Computed values

1. Bi2SnTi6 (space group P-62m, hexagonal): AM05 unit-cell volume (Z = 1) 174.0 Å³
2. RuLiO3 (space group Pmmm): r²SCAN+rVV10 unit-cell volume 55.95 Å³, number of formula units Z 1
3. B8 aluminum phosphide: r2SCAN meta-GGA volume of the unit cell 63.95 Å³, number of atoms in the cell 4
4. Li3NaI4 (space group Pm-3m, cubic): PBE+D3 unit cell volume 226.0 Å³, number of formula units Z 1
5. AlRh3 (space group P4/mbm, tetragonal): SevenNet-l3i5 (machine-learned potential) volume of the unit cell (8 atoms) 113.0 Å³
6. Cu4MgSc3 (space group R-3m, rhombohedral): r2SCAN meta-GGA volume of the conventional unit cell (hexagonal axes, 24 atoms) 396.5 Å³
7. BaRh5P3 (space group Cmcm): r2SCAN meta-GGA conventional cell volume 589.7 Å³, number of atoms in the cell 36
8. Bi2SnSe3 (space group Immm, orthorhombic): GGA-PBE unit-cell volume (12 atoms) 340.5 Å³
9. PtPdSi2 (space group R3m): PET-OMat-S (machine-learned potential) cell volume V (hexagonal axes, Z = 3) 177.9 Å³
10. Ga5NiMn4 (space group P4/mmm, tetragonal): PET-OMat-S (machine-learned potential) volume of the conventional unit cell (Z = 1) 132.1 Å³
11. antiperovskite MgCo3C (space group Pm-3m, cubic): r2SCAN meta-GGA (remark: doubtful: the cell isn't fully relaxed) volume of the conventional unit cell (Z = 1) 55.18 Å³
12. IrHfBa2O6 (space group R-3m, rhombohedral): r2SCAN meta-GGA unit-cell volume (hexagonal axes, 120 atoms) 1686 Å³